{"compound": "monoclinic ZrSr₂Li₂S₅", "space_group": "C2/m, no. 12", "method": "r2SCAN with spin–orbit coupling", "valence spin splitting [meV]": 0.00, "valence spin splitting coefficient α [eV Å]": 0.00, "conduction spin splitting [meV]": 0.00, "conduction spin splitting coefficient α [eV Å]": 0.00}
{"compound": "Pa2OF8", "space_group": "C2/m", "method": "r2SCAN with spin–orbit coupling", "valence spin splitting [meV]": 0.00, "valence spin splitting coefficient α [eV Å]": 0.00, "conduction spin splitting [meV]": 0.00, "conduction spin splitting coefficient α [eV Å]": 0.00}
{"compound": "monoclinic C₂₀H₁₂Ag₂O₄", "space_group": "C2/c, no. 15", "method": "r2SCAN with spin–orbit coupling", "valence spin splitting [meV]": 0.00, "valence spin splitting coefficient α [eV Å]": 0.00, "conduction spin splitting [meV]": 0.00, "conduction spin splitting coefficient α [eV Å]": 0.00}
{"compound": "rhombohedral Ta₂Ca₃Na₂O₉", "space_group": "R32, no. 155", "method": "r2SCAN with spin–orbit coupling", "valence spin splitting [meV]": 0.00, "conduction spin splitting [meV]": 0.00}
{"compound": "orthorhombic CdNa₂Cl₄", "space_group": "Pbam, no. 55", "method": "r2SCAN with spin–orbit coupling", "valence spin splitting [meV]": 0.00, "valence spin splitting coefficient α [eV Å]": 0.00, "conduction spin splitting [meV]": 0.00, "conduction spin splitting coefficient α [eV Å]": 0.00}
{"compound": "C6H16ClN", "space_group": "P31c", "method": "r2SCAN with spin–orbit coupling", "valence spin splitting [meV]": 2, "conduction spin splitting [meV]": 0.00}
{"compound": "RbTl2Zn2F7", "space_group": "I4/mmm", "method": "r2SCAN with spin–orbit coupling", "valence spin splitting [meV]": 0.00, "valence spin splitting coefficient α [eV Å]": 0.00, "conduction spin splitting [meV]": 0.00, "conduction spin splitting coefficient α [eV Å]": 0.00}
{"compound": "orthorhombic In₂SrSe₂S₂", "space_group": "Cccm, no. 66", "method": "r2SCAN with spin–orbit coupling", "valence spin splitting [meV]": 0.00, "valence spin splitting coefficient α [eV Å]": 0.00, "conduction spin splitting [meV]": 0.00, "conduction spin splitting coefficient α [eV Å]": 0.00}
{"compound": "monoclinic ZrIn₂Hg₂Cl₆", "space_group": "C2/m, no. 12", "method": "r2SCAN with spin–orbit coupling", "valence spin splitting [meV]": 0.00, "valence spin splitting coefficient α [eV Å]": 0.00, "conduction spin splitting [meV]": 0.00, "conduction spin splitting coefficient α [eV Å]": 0.00}
{"compound": "Sc(BF4)3", "space_group": "P63/m", "method": "r2SCAN with spin–orbit coupling", "valence spin splitting [meV]": 0.00, "valence spin splitting coefficient α [eV Å]": 0.00, "conduction spin splitting [meV]": 0.00, "conduction spin splitting coefficient α [eV Å]": 0.00}
{"compound": "CaCd3Cl8", "space_group": "R-3m", "method": "r2SCAN with spin–orbit coupling", "valence spin splitting [meV]": 0.00, "valence spin splitting coefficient α [eV Å]": 0.00, "conduction spin splitting [meV]": 0.00, "conduction spin splitting coefficient α [eV Å]": 0.00}
{"compound": "tetragonal In₂RaTe₄", "space_group": "I422, no. 97", "method": "r2SCAN with spin–orbit coupling", "valence spin splitting [meV]": 1, "valence spin splitting coefficient α [eV Å]": 0.05, "conduction spin splitting [meV]": 0.00}
{"compound": "tetragonal GeS", "space_group": "P4/nmm, no. 129", "method": "r2SCAN with spin–orbit coupling", "valence spin splitting [meV]": 0.00, "valence spin splitting coefficient α [eV Å]": 0.00, "conduction spin splitting [meV]": 0.00, "conduction spin splitting coefficient α [eV Å]": 0.00}
{"compound": "tetragonal Os₂NbTaLi₂Si₂", "space_group": "P4̄m2, no. 115", "method": "r2SCAN with spin–orbit coupling", "valence spin splitting [meV]": 0.00, "valence spin splitting coefficient α [eV Å]": 0.08, "conduction spin splitting [meV]": 0.00}
{"compound": "monoclinic C₁₂H₁₈N₂O₂", "space_group": "C2/c, no. 15", "method": "r2SCAN with spin–orbit coupling", "valence spin splitting [meV]": 0.00, "valence spin splitting coefficient α [eV Å]": 0.00, "conduction spin splitting [meV]": 0.00, "conduction spin splitting coefficient α [eV Å]": 0.00}
{"compound": "monoclinic TcNa₃N₃", "space_group": "P2₁/c, no. 14", "method": "r2SCAN with spin–orbit coupling", "valence spin splitting [meV]": 0.00, "valence spin splitting coefficient α [eV Å]": 0.00, "conduction spin splitting [meV]": 0.00, "conduction spin splitting coefficient α [eV Å]": 0.00}
{"compound": "La2BiO5", "space_group": "C2", "method": "r2SCAN with spin–orbit coupling", "valence spin splitting [meV]": 66, "conduction spin splitting [meV]": 0.00, "conduction spin splitting coefficient α [eV Å]": 0.07}
{"compound": "tetragonal MgFr₂H₄", "space_group": "I4/mmm, no. 139", "method": "r2SCAN with spin–orbit coupling", "valence spin splitting [meV]": 0.00, "valence spin splitting coefficient α [eV Å]": 0.00, "conduction spin splitting [meV]": 0.00, "conduction spin splitting coefficient α [eV Å]": 0.00}
{"compound": "orthorhombic InLiK₂P₂", "space_group": "Ibam, no. 72", "method": "r2SCAN with spin–orbit coupling", "valence spin splitting [meV]": 0.00, "valence spin splitting coefficient α [eV Å]": 0.00, "conduction spin splitting [meV]": 0.00, "conduction spin splitting coefficient α [eV Å]": 0.00}
{"compound": "hexagonal SrSO₄", "space_group": "P6₄22, no. 181", "method": "r2SCAN with spin–orbit coupling", "valence spin splitting [meV]": 0.00, "conduction spin splitting [meV]": 0.00}
{"compound": "hexagonal Al₂Cu₂Bi₂S₃Cl₈", "space_group": "P6₃/m, no. 176", "method": "r2SCAN with spin–orbit coupling", "valence spin splitting [meV]": 0.00, "valence spin splitting coefficient α [eV Å]": 0.00, "conduction spin splitting [meV]": 0.00, "conduction spin splitting coefficient α [eV Å]": 0.00}
{"compound": "triclinic C₁₄H₉Cl₂N₃O₃S", "space_group": "P1̄, no. 2", "method": "r2SCAN with spin–orbit coupling", "valence spin splitting [meV]": 0.00, "valence spin splitting coefficient α [eV Å]": 0.00, "conduction spin splitting [meV]": 0.00, "conduction spin splitting coefficient α [eV Å]": 0.00}
{"compound": "triclinic CH₇F₅N₆O₂S", "space_group": "P1̄, no. 2", "method": "r2SCAN with spin–orbit coupling", "valence spin splitting [meV]": 0.00, "valence spin splitting coefficient α [eV Å]": 0.00, "conduction spin splitting [meV]": 0.00, "conduction spin splitting coefficient α [eV Å]": 0.00}
{"compound": "Fr2Ni3Se4", "space_group": "Fmmm", "method": "r2SCAN with spin–orbit coupling", "valence spin splitting [meV]": 0.00, "valence spin splitting coefficient α [eV Å]": 0.00, "conduction spin splitting [meV]": 0.00, "conduction spin splitting coefficient α [eV Å]": 0.00}
{"compound": "rhombohedral AlAuO₂", "space_group": "R3̄m, no. 166", "method": "r2SCAN with spin–orbit coupling", "valence spin splitting [meV]": 0.00, "valence spin splitting coefficient α [eV Å]": 0.00, "conduction spin splitting [meV]": 0.00, "conduction spin splitting coefficient α [eV Å]": 0.00}
{"compound": "monoclinic Zn₃O₉S₂", "space_group": "P2₁/m, no. 11", "method": "r2SCAN with spin–orbit coupling", "valence spin splitting [meV]": 0.00, "valence spin splitting coefficient α [eV Å]": 0.00, "conduction spin splitting [meV]": 0.00, "conduction spin splitting coefficient α [eV Å]": 0.00}
{"compound": "tetragonal WAg₂S₄", "space_group": "P4̄2m, no. 111", "method": "r2SCAN with spin–orbit coupling", "valence spin splitting [meV]": 0.00, "conduction spin splitting [meV]": 43, "conduction spin splitting coefficient α [eV Å]": 0.43}
{"compound": "tetragonal C₄H₂P₂OCl₄", "space_group": "P4̄2₁m, no. 113", "method": "r2SCAN with spin–orbit coupling", "valence spin splitting [meV]": 0.00, "conduction spin splitting [meV]": 0.00}
{"compound": "Na2S4O6·2H2O", "space_group": "C2", "method": "r2SCAN with spin–orbit coupling", "valence spin splitting [meV]": 0.00, "conduction spin splitting [meV]": 1}
{"compound": "monoclinic YCsAs₂S₇", "space_group": "C2, no. 5", "method": "r2SCAN with spin–orbit coupling", "valence spin splitting [meV]": 0.00, "conduction spin splitting [meV]": 0.00, "conduction spin splitting coefficient α [eV Å]": 0.06}
{"compound": "rhombohedral ReCuBa₂O₆", "space_group": "R3̄m, no. 166", "method": "r2SCAN with spin–orbit coupling", "valence spin splitting [meV]": 0.00, "valence spin splitting coefficient α [eV Å]": 0.00, "conduction spin splitting [meV]": 0.00, "conduction spin splitting coefficient α [eV Å]": 0.00}
{"compound": "RaAcAgS3", "space_group": "C2/m", "method": "r2SCAN with spin–orbit coupling", "valence spin splitting [meV]": 0.00, "valence spin splitting coefficient α [eV Å]": 0.00, "conduction spin splitting [meV]": 0.00, "conduction spin splitting coefficient α [eV Å]": 0.00}